First-principles data

- CdAlGe3Si3AsS (R3m): r2SCAN unit cell volume (hexagonal axes, 30 atoms) 669.3 Å³
- Ti47VBeGe47 (Pm, monoclinic): r2SCAN unit cell volume 1521 Å³, number of formula units Z 1
- Ag2CdGeSe2Te2 (C2): r2SCAN unit cell volume 466.6 Å³, number of atoms in the cell 16
- ZnVB4C16N16 (P-3m1): r²SCAN+rVV10 cell volume 560.1 Å³, number of formula units Z 1
- Sr6CuZn (Amm2, orthorhombic): r2SCAN unit cell volume (16 atoms) 735.0 Å³, volume per atom 45.94 Å³
- CeMoIr4Si2 (Immm): r2SCAN unit cell volume (Z = 2) 259.7 Å³
- PbSnS2 (Pmc21): HSE06+D3 unit cell volume 191.9 Å³, number of formula units Z 2, volume per atom 23.99 Å³
- Ga4B3As7 (R3m, rhombohedral): PET-OMAD-S (machine-learned potential) unit cell volume (hexagonal axes, Z = 3) 783.0 Å³
- KAs (P212121): r²SCAN+rVV10 unit cell volume 488.0 Å³, number of atoms in the cell 16
- ordered Mg0.25Hg0.75S0.5Te0.5 (Cm, monoclinic): PET-OMat-S (machine-learned potential) volume of the unit cell (16 atoms) 497.8 Å³
- LiLaHfZrO6 (I-4, tetragonal): MACE-MPA-0 (machine-learned potential) cell volume V (Z = 2) 270.7 Å³, volume per atom 13.54 Å³
- Ba2ZnB6O12 (P-1, triclinic): r2SCAN volume of the conventional unit cell (42 atoms) 519.1 Å³
- Ce3Cu4Ge4 (Immm, orthorhombic): r2SCAN conventional cell volume 415.1 Å³, number of atoms in the cell 22, volume per atom 18.87 Å³
- Cd3Zn2Se3S2 (Cm): HSE06 unit-cell volume 501.1 Å³, number of atoms in the cell 20
- Sr2CuAl7 (P4mm): r²SCAN+rVV10 conventional cell volume 209.1 Å³, number of atoms in the cell 10, volume per atom 20.91 Å³
- MgNiCm2O6 (R-3): r²SCAN+U unit-cell volume (hexagonal axes) 331.5 Å³, number of atoms in the cell 30
- face-centered cubic platinum: PBEsol volume of the conventional unit cell 60.24 Å³, number of atoms in the cell 4
- SbBr3 (Pnma): r²SCAN+rVV10 conventional cell volume 531.5 Å³, number of formula units Z 4
- MgTi5 (P-6m2): HSE03 conventional cell volume (6 atoms) 107.6 Å³, volume per atom 17.94 Å³
- HfVBr6 (P-31m): r²SCAN+U unit-cell volume 262.5 Å³, number of atoms in the cell 8, volume per atom 32.81 Å³
- C12H14Br2N2Zn (C2/c, monoclinic): r²SCAN+rVV10 conventional cell volume 1352 Å³, number of formula units Z 4
- NiRhAl2 (P4/mmm, tetragonal): PET-OMAD-S (machine-learned potential) unit cell volume 50.17 Å³, number of atoms in the cell 4, volume per atom 12.54 Å³
- YCoSn4 (Cmmm, orthorhombic): PBE volume of the conventional unit cell (24 atoms) 560.9 Å³
- Mg2SnTiO6 (Pmm2, orthorhombic): MACE-MPA-0 (machine-learned potential) conventional cell volume (Z = 1) 138.0 Å³
- NiCoF5 (C2, monoclinic): r²SCAN+U unit cell volume (28 atoms) 316.1 Å³, volume per atom 11.29 Å³
- AgCdVO4 (Pnma, orthorhombic): r²SCAN+rVV10 cell volume V (Z = 4) 369.3 Å³
- Hf5Sn3 (P63/mcm, hexagonal): r²SCANh cell volume V 348.2 Å³, number of formula units Z 2
- Fe3Ir (R-3m, rhombohedral): r2SCAN unit-cell volume (hexagonal axes) 153.8 Å³, number of formula units Z 3
- K2HfMoO6 (P4/mmm, tetragonal): PBE volume of the conventional unit cell 134.2 Å³, number of atoms in the cell 10
- silver tetracyanoborate (AgBC4N4) (P-43m, cubic): r2SCAN volume of the unit cell 188.7 Å³, number of formula units Z 1, volume per atom 18.87 Å³
- Ni2CuSn (I4/mmm, tetragonal): r²SCAN+rVV10 unit cell volume (8 atoms) 102.2 Å³
- Sc12Sb4N11 (P-3m1, trigonal): r2SCAN unit cell volume (Z = 1) 389.9 Å³, volume per atom 14.44 Å³